Computed values

| Formula | Space group | System | Method | Remark | Result |
|---|---|---|---|---|---|
| Lu$_2$SrK$_7$B$_{15}$O$_{30}$ | R32 | - | r2SCAN meta-GGA | - | mean Bader basin volume (K) 20.5 Å³; mean Bader basin volume (Sr) 18.5 Å³; mean Bader basin volume (Lu) 12.3 Å³; mean Bader basin volume (B) 1.6 Å³; mean Bader basin volume (O) 17.2 Å³ |
| Al$_3$S$_4$ | C2/m | - | r2SCAN meta-GGA | - | energy of formation -1.0 eV/atom |
| CrSrSi$_4$O$_{10}$ | P4/ncc | - | r2SCAN+U | - | energy above hull 3 meV/atom; density 3.14 g/cm³ |
| PbFe$_3$C$_4$O$_{12}$ | C2 | - | r2SCAN+U | - | electron density of states mass 5.1 m_e; effective density of conduction states at 300 K 2.9e+20 per cm³; distance to the next conduction band of its spin 0.00 eV; distance to the conduction bottom of the other spin 0.19 eV; hole mass 30 m_e; hole density of states mass 8.7 m_e |
| Cs2VBr5Cl | Fmm2 | - | HSE06 hybrid DFT | - | calculated band gap 1.6 eV |
| PdPtEu$_4$ | C2/m | - | HISS | - | net moment 4.7 μB/atom |
| TlFr$_2$F$_5$ | P4/mmm | - | HSE06 hybrid DFT | - | calculated band gap 5.0 eV |
| ZnSrO$_2$ | Pnma | F$_{\mathrm{O}}$ center, 4c position, (x, y, z) = (0.26, 0.25, 0.46), growth chemical potentials minimizing the defect's E$_{form}$ | r2SCAN with HSE06 band edges | - | formation energy with Fermi level at valence band top (charge +1) -1.51 eV; formation energy with Fermi level at valence band top (charge -1) 5.87 eV |
| Al$_2$NiO$_4$ | Cm | - | r2SCAN+U | - | distance to the next valence band of its spin 0.04 eV |
| GaAgY$_2$ | Amm2 | - | GGA-PBEsol | - | lowest optical phonon at the zone centre (negative if imaginary) 94.95 cm⁻¹ |
| FePd2Ag | P4/mmm | - | r2SCAN meta-GGA | - | shear modulus 50.7 GPa; Young's modulus 137 GPa; Poisson ratio 0.35; density 10.4 g/cm³; hydrostatic bulk modulus 150 GPa; universal anisotropy index 1.2 |
| MgFe2O4 | Imma | - | PBE+D3 | D3 may have made this false; without LO-TO splitting | top optical phonon 623 cm-1 |